Simulation summary

formula; symmetry; theory; result
Ta3NbC4; #221; PET-OMat-S (machine-learned potential); "volume of the conventional unit cell 90.20 Å³; number of formula units Z 1; volume per atom 11.27 Å³"
HfZrNb4C2N4; #12; r2SCAN meta-GGA; "unit cell volume 272.6 Å³; number of formula units Z 2; volume per atom 11.36 Å³"
Ba3Rh4Pb4; #139; GGA-PBE; "volume of the conventional unit cell 631.4 Å³; number of formula units Z 2"
Sr2IrPtSi2; P-4m2; PET-MAD-S 1.6 (machine-learned potential); cell volume V (Z = 1) 154.0 Å³
hcp germanium; -; PET-OMat-S (machine-learned potential); "volume of the unit cell 38.75 Å³; number of atoms in the cell 2"
CeRu4B4; #86; r2SCAN meta-GGA; cell volume (Z = 2) 223.4 Å³
Ag2Zn2F7; #2; r2SCAN meta-GGA; unit-cell volume (11 atoms) 156.2 Å³
β-beryllium oxide; -; Tersoff (force field); cell volume V (8 atoms) 63.48 Å³